Calculated properties

[DFT-PBEsol] (102) VFe surface in I4/mcm: electron work function = 4.37 eV
[DFT-r2SCAN] (10-10) SrLaPd4In2 surface in P-6m2, outermost layer a half layer of In, subsurface SrPd2: electron work function = 3.50 eV
[DFT-r2SCAN] (112) vanadium diboride surface in I41/amd: electron work function = 4.66 eV; vs measured: VB2 (P6/mmm): work function = 3.95 eV (Richardson work function, thermionic emission)
[vdW-DF3-opt2] (100) NbMo surface in P4/nmm, film thickness 6.8 Å: electron work function = 4.79 eV
[DFT-r2SCAN] (102) barium monogermanide surface in P212121: electron work function = 2.22 eV
[DFT-r2SCAN] (001) SrSn4 surface in Cmcm, outermost layer Sn, subsurface Sn and SrSn: electron work function = 4.06 eV
[DFT-r2SCAN] (110) Co2FeSi surface in Fm-3m: electron work function = 4.87 eV
[DFT-HSE06] (10-10) BaNi3 surface in R-3m, film thickness 11.7 Å: electron work function = 3.01 eV
[DFT-r2SCAN] Ti3O5 in C2/m, (001) surface, ending in half a plane of TiO over O: electron work function = 2.88 eV
[DFT-r2SCAN] (101) MgPd4Au3 surface in I4/mmm, outermost layer a half layer of Au, subsurface Pd, Au, Pd and Mg: electron work function = 5.00 eV
[r²SCAN+D3(BJ)+SOC] LaYPS in R3m, (11-20) surface, 6.1 Å film: electron work function = 2.87 eV
[DFT-HSE06] Ir3PtGa4 in P4/mmm, (110) surface, 10.3 Å film: electron work function = 5.03 eV
[DFT-HSE06] TiTa4Mo5 in P4/mmm, (101) surface, 9.4 Å film: electron work function = 3.78 eV
[r²SCAN+rVV10] rock-salt ScBi in Fm-3m, (100) surface: electron work function = 4.18 eV
[DFT-r2SCAN] Ti2W in P-3m1, (11-20) surface: electron work function = 4.54 eV
[r²SCAN+rVV10] (0001) Bi3Te2Se surface in P-3m1: electron work function = 4.53 eV
[DFT-PBEsol] (11-20) VTa2NbC4 surface in R-3m, film thickness 7.7 Å: electron work function = 4.08 eV
[DFT-r2SCAN] (113) ZrZn2Ga surface in P4/mmm: electron work function = 3.85 eV
[DFT-PBEsol] (100) ordered Hf0.5Zr0.5NbSi surface in I4mm, film thickness 7.6 Å: electron work function = 4.04 eV
[r²SCAN+rVV10] YCuAu2 in Pmmn, (001) surface: electron work function = 4.19 eV
[DFT-r2SCAN] (110) MoRh2Zn surface in P4/mmm, film thickness 3.9 Å: electron work function = 4.65 eV
[r²SCAN+rVV10] (01-18) strontium subnitride surface in R-3m: electron work function = 2.66 eV
[DFT-r2SCAN] (010) TiNbO4 surface in Cm, outermost layer O, subsurface 2 O: electron work function = 4.30 eV
[DFT-r2SCAN] (11-2) ThNiGe3 surface in P2/m, non-spin-polarized: electron work function = 3.98 eV
[DFT-r2SCAN] (0001) Nb5N6 surface in P63/mcm: electron work function = 3.32 eV
[DFT-r2SCAN] Ba2Mg2Al15 in R-3m, (01-12) surface: electron work function = 3.57 eV
[DFT-r2SCAN] Sr2Pt3AuGa4 in P-4m2, (001) surface, ending in half a plane of Sr over Pt: electron work function = 2.35 eV
[DFT-r2SCAN] (001) monoclinic NiCo2Se4 surface, outermost layer a half layer of Se, subsurface a half layer of Ni, a half layer of Se and Co: electron work function = 5.23 eV
[r²SCAN+rVV10] (10-1) Sn5Se6 surface in C2/m: electron work function = 4.67 eV
[DFT-r2SCAN] (111) FeIr3 surface in I4/mmm: electron work function = 4.92 eV
[HISS] (100) HfNb2Ga2 surface in P4/mbm, film thickness 17.5 Å: electron work function = 4.01 eV
[r²SCAN+rVV10] (111) copper tantalum telluride surface in P-43m, outermost layer 3 Cu, subsurface 3 Te: electron work function = 5.54 eV